First-principles data

cubic Cs2LiPuAt6 (Fm-3m) by r2SCAN+rVV10 → on-site magnetic moment m_Pu 4.97 μ_B
2H-silicon carbide (P63mc), B4-type starting model by HSE06 → calculated Eg (direct) 5.089 eV; vs measured: SiC (3C, F-43m): smallest direct gap = 6.0 eV (298 K)
MgRu2O6 (P321) by HSE06 → electronic dielectric constant 12.3, refractive index n 3.51, birefringence 0.382, electronic zero-frequency reflectivity R(0) 0.310, electronic polarizability volume 17.2 Å³ per formula unit
Sc2(TeO3)3 (P21/c) by r2SCAN → static k value 13.4
orthorhombic Th3In5(111) surface (Cmcm), top layer In, then In and Th by r2SCAN → outward displacement of the outermost In atoms relative to the slab centre 0.00 Å
Na4CuTeO6 (C2/c) by r2SCAN → energy above the convex hull 0.0 meV per atom, cohesive energy of the solid 3.86 eV atom⁻¹, theoretical density 4.45 g/cm^3, ΔEf with SOC -1.557 eV atom⁻¹
POF (P21), +2.4% uniaxial strain along [001] by HSE06+BSE → exciton binding energy (lowest direct state) 1.661 eV, lowest bright exciton energy 4.037 eV, RI at 589 nm (incl. excitons) 1.795
trigonal SrIr2O6 (P-31m) by r2SCAN + SOC → orbital magnetic moment of iridium with spins along [210] 0.137 μ_B